DFT results

| Compound | Symmetry | Case | Functional | Remark | Result | lab value |
|---|---|---|---|---|---|---|
| Ni2TaTe2Se | P21/m | - | r2SCAN+rVV10 | - | energy above the ground-state hull 6 meV per atom; E_coh 4.78 eV/atom; DOS at EF 0.35 per eV per atom; band-structure Sommerfeld coefficient γ_band 4.98 mJ/(mol K²); theoretical density 7.91 g/cm³; formation enthalpy with spin-orbit coupling -0.463 eV/atom | - |
| Al6Ga2Mn | P-62m | - | PBEsol+DMFT | - | electronic specific heat coefficient 6.678 mJ/(mol K²) | - |
| melt-quenched amorphous Sb56Te44 | - | - | r2SCAN+rVV10 | a learned potential made the glass | phonon entropy Sph (T = 300 K) 6.04 k_B per atom; zero-point energy per atom 17.0 meV per atom | - |
| AgCoBa2N | P4/mmm | - | PBEsol+DMFT | - | electronic specific heat coefficient 27.575 mJ/(mol K²) | - |
| Ca2PdGa3 | P63/mmc | - | r2SCAN meta-GGA | - | energy above the ground-state hull 24 meV per atom; E_coh 3.47 eV/atom; DOS at EF 0.39 per eV per atom; band-structure Sommerfeld coefficient γ_band 5.52 mJ/(mol K²); theoretical density 5.63 g/cm³ | - |
| Pt2Ga3 in which Au and Al respectively replace 4 of 8 Pt and 6 of 12 Ga atoms | - | - | r2SCAN meta-GGA | it fails the test of stability | relative formation volume -0.234 %; heat of formation (ΔH_form) -0.548 eV/atom; energy relative to the lowest-energy decomposition products 0.10 eV/atom | - |
| Al4SrBa | F-43m | - | r2SCAN meta-GGA | - | energy above the ground-state hull 51 meV per atom; E_coh 3.28 eV/atom; DOS at EF 0.48 per eV per atom; band-structure Sommerfeld coefficient γ_band 6.84 mJ/(mol K²); theoretical density 3.75 g/cm³ | - |
| Gd2C2Cl | C2/c | - | r2SCAN meta-GGA | - | energy above the ground-state hull 0.0 meV per atom; E_coh 5.98 eV/atom; DOS at EF 0.23 per eV per atom; band-structure Sommerfeld coefficient γ_band 2.65 mJ/(mol K²); theoretical density 6.74 g/cm³ | - |
| ZrCr2 | I41/amd | - | r2SCAN meta-GGA | - | energy above the ground-state hull 119 meV per atom; E_coh 4.10 eV/atom; DOS at EF 0.76 per eV per atom; band-structure Sommerfeld coefficient γ_band 5.37 mJ/(mol K²); theoretical density 6.47 g/cm³ | ZrCr2 (phase not stated): density 6.8 g/cm³ |
| Ni5Zn | Cmmm | under uniaxial strain of +3% in the [100] direction, other dimensions fixed | PBEsol+DMFT | - | electronic specific heat coefficient 71.46 mJ/(mol K²) | - |
| Zn2Au4Ce | I4/mmm | - | r2SCAN meta-GGA | - | energy above the ground-state hull 0.0 meV per atom; E_coh 3.48 eV/atom; DOS at EF 0.50 per eV per atom; band-structure Sommerfeld coefficient γ_band 8.26 mJ/(mol K²); theoretical density 13.4 g/cm³ | - |
| AgNiSe3 | C2/m | - | PBEsol+DMFT | - | electronic specific heat coefficient 5.370 mJ/(mol K²) | - |